Calculated properties

PET-OMat-S (machine-learned potential) run on Zr3Ti3FeSe2 (zirconium titanium iron selenide) [P31m, #157] finished: unit cell volume (Z = 2) = 316.7 Å³
EAM (force field) run on intermetallic Ta5Cu [Cmmm, #65] finished: unit cell volume = 204.7 Å³, number of formula units Z = 2, volume per atom = 17.06 Å³
PBEsol run on Cd2Cl12Ir2KRb [C2, #5] finished: unit cell volume (36 atoms) = 1024 Å³
r2SCAN run on Lu6Hf3N10 [C2/m] finished: unit cell volume (Z = 2) = 502.7 Å³
PET-MAD-S 1.6 (machine-learned potential) run on cubic perovskite CsF3Zn finished: unit cell volume (Z = 1) = 74.81 Å³, volume per atom = 14.96 Å³
r2SCAN run on In2Ga2PSb3 [R-3m] finished: unit cell volume (hexagonal axes) = 576.8 Å³, number of atoms in the cell = 24
LAK run on bcc Ti finished: unit cell volume (2 atoms) = 36.34 Å³, volume per atom = 18.17 Å³
HSE06 run on AgCu2S4Sb [I-4, #82] finished: unit cell volume (16 atoms) = 339.0 Å³
HSEsol run on Zr4TaN7 (zirconium tantalum nitride) [C2, #5] finished: unit cell volume = 276.7 Å³, number of atoms in the cell = 24
PBEsol run on HfSiO4 [Cmmm] finished: unit cell volume (12 atoms) = 121.2 Å³
r2SCAN run on V2Mn3Ge (vanadium manganese germanide) [Immm, #71] finished: unit cell volume = 328.6 Å³, number of formula units Z = 4, volume per atom = 13.69 Å³
PBEsol run on KCaBN2 [I-4m2] finished: unit cell volume (Z = 2) = 201.7 Å³